## Zr3Ge (P42/n), (110) surface
the study of adsorption in HSE06 (starting from r2SCAN's structures) results
adsorption energy of O by HSE06: -2.497 eV

## CrB-type WB, (111) facet
the study of adsorption in HSE06 (starting from r2SCAN's structures) results
adsorption energy of O by HSE06: -0.567 eV

## TiP2 (No. 62), (210) facet
the study of adsorption in HSE06 (starting from r2SCAN's structures) results
adsorption energy of O by HSE06: -0.258 eV